First-principles data

Boltzmann equation in r2SCAN gives lithiowodginite (LiTa₃O₈) an off-diagonal share of the lattice thermal conductivity at room temperature from r2SCAN Boltzmann transport of 15.20 %, a κph anisotropy (most conductive over least conductive direction) at room temperature in r2SCAN of 1.41, a lowest directional κL at room temperature (r2SCAN) of 2.91 W/m-K, a r2SCAN average phonon linewidth-to-frequency ratio at room temperature of 3.4 % and a Tr(κL)/3 at room temperature from DFT (r2SCAN) and the Boltzmann transport equation of 3.31 W/m-K.
Boltzmann equation in r2SCAN gives ordered Mg₀.₂₅Zn₀.₇₅Te in I-42m an off-diagonal share of the lattice thermal conductivity at room temperature from r2SCAN Boltzmann transport of 0.86 %, a lattice thermal conductivity anisotropy ratio κ_max/κ_min at room temperature (BTE, r2SCAN) of 1.06, a lattice contribution to the thermal conductivity along the least conducting axis at room temperature, calculated by solving the BTE with the r²SCAN functional of 11.96 W/m-K, an average phonon broadening relative to mode frequency at room temperature from the BTE with the r2SCAN functional of 0.99 % and a mean phonon thermal conductivity at room temperature calculated with the r2SCAN functional of 12.45 W/m-K.
Boltzmann equation in r2SCAN+rVV10 gives YBiTe₃ in R3m an off-diagonal share of the lattice thermal conductivity at room temperature from r2SCAN Boltzmann transport of 1.93 %, a lattice thermal conductivity anisotropy ratio κ_max/κ_min at room temperature (BTE, r2SCAN) of 3.04, a smallest principal value of the lattice thermal conductivity tensor at room temperature from r²SCAN with van der Waals interactions of 0.945 W/m-K, a r2SCAN+vdW average phonon linewidth-to-frequency ratio at room temperature of 1.5 % and a Tr(κL)/3 at room temperature from DFT (r2SCAN) and the Boltzmann transport equation of 2.23 W/m-K.
Boltzmann equation in r2SCAN+rVV10 gives AgBe₂GaTe₄ in I-42m an off-diagonal share of the lattice thermal conductivity at room temperature from r2SCAN Boltzmann transport of 0.89 %, a lattice thermal conductivity anisotropy ratio κ_max/κ_min at room temperature (BTE, r2SCAN) of 1.26, a lattice contribution to the thermal conductivity along the least conducting axis at room temperature, calculated by solving the BTE with the r²SCAN functional of 6.02 W/m-K, an average phonon broadening relative to mode frequency at room temperature from the BTE with the r2SCAN functional of 0.87 % and a Tr(κL)/3 at room temperature from DFT (r2SCAN) and the Boltzmann transport equation of 7.07 W/m-K.